{"formula": "Pd6GaTe", "sg": "P4/mmm", "xc": "DFT (r2SCAN)", "ρλ figure of merit along the worst transport axis [×10⁻¹⁶ Ω m²]": 32.2}